Simulation summary

Formula; Space group; Theory; X-ray linear dichroism (XLD) at the oxygen K edge [Mb]; E_CBM − E_peak for the first O K-edge XANES peak (BSE) [eV]
rhombohedral VNa3OS3; R3m; BSE on r2SCAN; 3.28; 2.0
triclinic SbNOF6; P-1; BSE on r2SCAN; 15.13; 8.0